First-principles data

formula, space group, theory, average ion-clamped dielectric constant
Y3VO7, C2221, DFT (r2SCAN), 5.22